According to r2SCAN+rVV10, Zn0.55In0.37Sn0.08O1.26 glass (remark: a learned potential made the glass) has a density of 6.189 g/cm3, a tensile modulus of 104.040 GPa, a mean cationic coordination number ⟨CN⟩ of 4.843, an avg. bond length of 2.067 Å and a formation energy per atom (E_form) of -1.650 eV/atom.

At the r2SCAN+rVV10 level, SrTe3O8 (space group P4_2/m) shows a density of 6.31 g/cm3, a formation energy ΔE_cp relative to the most competing phases of -45 meV atom⁻¹ and a cohesive energy E_c of 4.30 eV/atom.

At the r2SCAN+rVV10 level, Rb2HgSnS4 (space group C2) shows a density of 4.44 g/cm3, a formation energy ΔE_cp relative to the most competing phases of 2 meV atom⁻¹ and a cohesive energy E_c of 3.17 eV/atom.

At the r2SCAN+rVV10 level, K5NaHg3PbSn2 (space group Ama2) shows a density of 4.95 g/cm3, a formation energy ΔE_cp relative to the most competing phases of 25 meV atom⁻¹, a cohesive energy E_c of 1.78 eV/atom and a DOS at E_F of 0.02 per eV per atom.

At the DFT (r2SCAN) level, glassy Ni0.52Hf0.35Al0.13 (remark: a learned potential made the glass; some cells are partly ordered) shows a density of 10.8 g/cm3.

According to r2SCAN+rVV10, amorphous Si30Zr27Hf24Al19 oxynitride with 31% N (remark: a learned potential made the glass) has a density of 5.482 g/cm3, a tensile modulus of 140.474 GPa, a mean cationic coordination number ⟨CN⟩ of 5.179, an avg. bond length of 1.990 Å and a formation energy per atom (E_form) of -2.725 eV/atom.

At the r2SCAN+rVV10 level, ZnAl6As4S4 (space group I-4m2) shows a density of 3.27 g/cm3 and a cohesive energy E_c of 4.10 eV/atom.

At the DFT (r2SCAN) level, Ta3Te2 (space group I4/mmm) shows a density of 11.47 g/cm3, a formation energy ΔE_cp relative to the most competing phases of 40 meV atom⁻¹, a cohesive energy E_c of 5.96 eV/atom and a DOS at E_F of 0.47 per eV per atom.

According to DFT (PBEsol), ordered K2Cd0.5Zn0.5Sn (space group C2/m) has a density of 3.380 g/cm3, a nearest-neighbor distance averaged over all atoms of 3.148 Å, a lattice parameter a of 8.331 Å, a lattice constant b of 10.77 Å, a c of 6.262 Å and a conventional-cell β of 91.21 °.

At the DFT (r2SCAN) level, Hf6Ti3C2N6 (space group P-31m) shows a density of 10.97 g/cm3, a formation energy ΔE_cp relative to the most competing phases of 86 meV atom⁻¹, a cohesive energy E_c of 7.26 eV/atom and a DOS at E_F of 0.35 per eV per atom.

According to DFT (r2SCAN), Co10Be11Al5 (space group P4/mmm) has a density of 5.55 g/cm3, a formation energy ΔE_cp relative to the most competing phases of 44 meV atom⁻¹, a cohesive energy E_c of 4.41 eV/atom and a DOS at E_F of 0.23 per eV per atom.

At the DFT (r2SCAN) level, Ba2SiSb6 (space group P21/m) shows a density of 5.50 g/cm3, a formation energy ΔE_cp relative to the most competing phases of 124 meV atom⁻¹ and a cohesive energy E_c of 3.16 eV/atom.

At the DFT (r2SCAN) level, Mg2Nb3W5 (space group P4/nmm) shows a density of 11.66 g/cm3, a formation energy ΔE_cp relative to the most competing phases of 22 meV atom⁻¹, a cohesive energy E_c of 6.28 eV/atom and a DOS at E_F of 0.48 per eV per atom.

At the r2SCAN+U level, Ca3Cu2O5 (space group Immm) shows a density of 4.48 g/cm3 and a formation energy ΔE_cp relative to the most competing phases of 6 meV atom⁻¹.

At the DFT (r2SCAN) level, Ge2BiGaTe5 (space group Cm) shows a density of 5.962 g/cm3, a nearest-neighbor distance averaged over all atoms of 2.719 Å, a lattice parameter a of 13.20 Å, a lattice constant b of 6.094 Å, a c of 9.827 Å and a conventional-cell β of 131.5 °.

According to DFT (r2SCAN), Mg3WN4 (space group Pmn2_1) has a density of 5.05 g/cm3, a formation energy ΔE_cp relative to the most competing phases of -153 meV atom⁻¹ and a cohesive energy E_c of 5.11 eV/atom.

At the DFT (r2SCAN) level, LaZr2TiN5 (space group P2_1) shows a density of 6.12 g/cm3 and a cohesive energy E_c of 6.60 eV/atom.

At the DFT (r2SCAN) level, cubic perovskite strontium chromite (space group Pm-3m) shows a density of 5.63 g/cm3, a formation energy ΔE_cp relative to the most competing phases of 23 meV atom⁻¹, a cohesive energy E_c of 5.44 eV/atom and a DOS at E_F of 0.45 per eV per atom.

At the DFT (r2SCAN) level, Ca3Ag3SiP2 (space group P-62m) shows a density of 4.92 g/cm3, a formation energy ΔE_cp relative to the most competing phases of 22 meV atom⁻¹, a cohesive energy E_c of 3.66 eV/atom and a DOS at E_F of 0.23 per eV per atom.

According to DFT (PBEsol), LaPtIrP2 (space group I-4m2) has a density of 11.26 g/cm3, a nearest-neighbor distance averaged over all atoms of 2.562 Å, a lattice parameter a of 3.926 Å, a c of 11.26 Å and a ⟨d_NN⟩ (Pt site, 4-fold coordination) of 2.426 Å.

At the DFT (r2SCAN) level, Co15Ni2Sn (space group P4/mmm) shows a density of 9.17 g/cm3, a cohesive energy E_c of 4.63 eV/atom and a DOS at E_F of 0.61 per eV per atom.

According to DFT (r2SCAN), ordered ZrPdCuGa0.5Al0.25In0.25 (space group I-42m) has a density of 8.552 g/cm3, a nearest-neighbor distance averaged over all atoms of 2.697 Å, a lattice parameter a of 6.321 Å, a c of 12.89 Å, an average bond length from Al to its 8 closest atoms of 2.652 Å and an average bond length from In to its 8 closest atoms of 2.895 Å.

At the DFT (r2SCAN) level, Li5SbO5 (space group C2/m) shows a density of 3.69 g/cm3, a formation energy ΔE_cp relative to the most competing phases of -17 meV atom⁻¹ and a cohesive energy E_c of 4.28 eV/atom.

At the r2SCAN+rVV10 level, SbO(AsO4) (space group P4/n) shows a density of 5.69 g/cm3, a formation energy ΔE_cp relative to the most competing phases of 22 meV atom⁻¹ and a cohesive energy E_c of 4.28 eV/atom.